Computed values

When Cd2Sb2O7 (C2/m, no. 12) is calculated with DFT-PBE, the unit cell volume is 359.1 Å³, the number of atoms in the cell is 22 and the volume per atom is 16.32 Å³.